DFT results

Cd5 Cl10 H2 Mn1 O2 in #166 by HSE06+D3 -> conventional cell volume (hexagonal axes) 1231 Å³, number of formula units Z 3
Cd1 I6 Pb2 in #162 by r2SCAN+rVV10 -> unit cell volume 365.4 Å³, number of atoms in the cell 9
Cs3GeS3 in C2/m by r2SCAN+rVV10 -> unit cell volume (28 atoms) 965.4 Å³
Bi1 Nb3 O10 in #2 by r2SCAN -> conventional cell volume 347.8 Å³, number of formula units Z 2
B1 S4 Sc5 in #87 by r2SCAN -> unit cell volume (20 atoms) 345.6 Å³
Hf1 Pt1 in #51 by PET-OMat-S (machine-learned potential) -> unit cell volume (Z = 2) 73.41 Å³, volume per atom 18.35 Å³
Ag2 Cs1 Li1 Te2 in #164 by LDA -> unit cell volume 161.8 Å³, number of atoms in the cell 6
Co1 Ni1 Si4 in #123 by MACE-MPA-0 (machine-learned potential) -> unit cell volume 78.82 Å³, number of atoms in the cell 6